{"compound": "PdPt3Zn", "space_group": "P21/m, #11", "method": "r2SCAN", "plasma frequency [eV]": 2.96, "rms Fermi velocity [×10⁵ m/s]": 2.11, "resistivity times mean free path [×10⁻¹⁶ Ω m²]": 13.9, "lowest plasma frequency [eV]": 2.61, "highest plasma frequency [eV]": 3.28, "resistivity times mean free path along best axis [×10⁻¹⁶ Ω m²]": 11.3}